Formula & Symmetry & System & Method & Remark & Result \\
\hline
GaAl$_{3}$N$_{4}$ & P$\bar{4}$3m, no. 215 & $\mathrm{Ga_{Al}}$ center, in the growth that favours it most & r2SCAN with HSE06 band edges & - & E$_{form}$ at the VBM (q = 0) 0.05 eV \\
Sr$_{2}$Gd$_{2}$Ge$_{2}$O & I4/mmm, no. 139 & - & r²SCAN & - & real part of the dielectric function at 633 nm 5.4; imaginary part of the relative permittivity at 633 nm 12 \\
NbRh$_{3}$/ZnS(110) Schottky contact & - & - & r2SCAN with HSE06 band edges & this method failed its lab check & electron injection barrier 1.30 eV; hole injection barrier 2.06 eV \\
Ca$_{2}$IrZn$_{3}$ & P6$_{3}$/mmc, no. 194 & - & r²SCAN & - & closest Zn–Zn contact distance 2.59 angstrom; minimum Ir–Zn interatomic distance 2.69 angstrom; minimum Ca–Ir interatomic distance 3.13 angstrom \\